Calculated properties

We ran SCAN+rVV10 on ThOsH6 (thorium osmium hydride) (R-3m) and found that its unit cell volume (hexagonal axes) is 203.7 Å³ and its number of formula units Z is 3.

We ran PET-OMat-S (machine-learned potential) on Ta2RuN3 (tantalum ruthenium nitride) (P-6) and found that its volume of the conventional unit cell is 69.15 Å³ and its number of atoms in the cell is 6.

We ran DFT (PBEsol) on ReO3-type tungsten(VI) oxide and found that its cell volume V is 55.23 Å³, its number of formula units Z is 1 and its volume per atom is 13.81 Å³.

We ran DFT (PBEsol) on MgTi4Ag2Zn intermetallic (R-3m) and found that its unit cell volume (hexagonal axes) is 403.0 Å³ and its number of formula units Z is 3.

When In2Al3As4Bi (I-4m2) is calculated with DFT (PBEsol), the unit-cell volume is 530.8 Å³, the number of atoms in the cell is 20 and the volume per atom is 26.54 Å³.

We ran r2SCAN+U on Fe2Cr3O12 (Pbcn) and found that its conventional cell volume is 839.8 Å³ and its number of atoms in the cell is 68.

We ran DFT (r2SCAN) on La8Sb5S3 (R-3m) and found that its unit cell volume (hexagonal axes) is 1517 Å³ and its number of formula units Z is 3.

When Hf5SiN8 (R-3m) is calculated with DFT (PBEsol), the unit cell volume (hexagonal axes) is 512.5 Å³, the number of formula units Z is 3 and the volume per atom is 12.20 Å³.

When Al3InAs4 (P-43m) is calculated with GFN1-xTB (tight binding), the unit cell volume is 180.8 Å³ and the number of formula units Z is 1.

When IrPt2 intermetallic (P4/nmm) is calculated with r2SCAN+rVV10, the cell volume is 88.62 Å³ and the number of formula units Z is 2.

When K2Na2OCl2 (I4/mmm) is calculated with DFT (PBE), the cell volume (14 atoms) is 389.2 Å³.

We ran DFT (r2SCAN) on NaMg(SO4)F·2H2O (P21/m) and found that its unit cell volume is 269.9 Å³ and its number of formula units Z is 2.